Formula  Symmetry  System  Functional  Mean electron mass [m_e]
Tl2CdSiS4  I-42m  on the lattice of Tl2CdGeS4  GLLB-SC  0.45